Computed values

When NbMnS₄ (P2/m, no. 10) is calculated with HSE06+D3(BJ), the magnetic moment per formula unit is 3.80 μB.

When Cu₅O₄F (P-1, no. 2) is calculated with r²SCAN, the magnetic moment per formula unit is 0.00 μB.

When HfVF6 (Fm-3m) is calculated with HSE (remark: other calculations of this phase find no net moment), the magnetic moment per formula unit is 3.00 μB.

When Os₁₃Ag₈Te₂₆ (C2/m, no. 12) is calculated with r2SCAN+rVV10, the magnetic moment per formula unit is 0.00 μB.

When Rh₄Mg₂H₁₁ (I4/mmm, no. 139) is calculated with r²SCAN, the magnetic moment per formula unit is 0.00 μB.

We ran r²SCAN on Co₆Nb₆Ta (R-3m, no. 166) and found that its magnetic moment per formula unit is 0.00 μB.

We ran r²SCAN on Ba3SrB8O16 (P2) and found that its magnetic moment per formula unit is 0.00 μB.

When AlIn₃Cs₄Si₂P₈ (I222, no. 23) is calculated with r2SCAN+rVV10, the magnetic moment per formula unit is 0.00 μB.

We ran r2SCAN+U on Mn₂CsF₆ (Imma, no. 74) and found that its magnetic moment per formula unit is 9.0 μB.

When ZrSrSi (P4/nmm, no. 129) is calculated with r²SCAN (remark: the magnetic order is undecided), the magnetic moment per formula unit is 0.00 μB.

We ran r²SCAN on Ga₇Ge₂ (P2/m, no. 10) and found that its magnetic moment per formula unit is 0.00 μB.

We ran r²SCAN on Mo₃BaS₆ (Amm2, no. 38) (remark: the magnetic order is undecided) and found that its magnetic moment per formula unit is 2.0 μB.

We ran r²SCAN on Pb₂Ta₃Hf₄C₆ (P-3m1, no. 164) and found that its magnetic moment per formula unit is 0.00 μB.

We ran r2SCAN+U on ReCoO₄ (Cmmm, no. 65) and found that its magnetic moment per formula unit is 0.00 μB.

We ran r2SCAN+rVV10 on Ga4As3P (P-43m) and found that its magnetic moment per formula unit is 0.00 μB.

We ran r2SCAN+rVV10 on Y₂O₂Se (P-3m1, no. 164) and found that its magnetic moment per formula unit is 0.00 μB.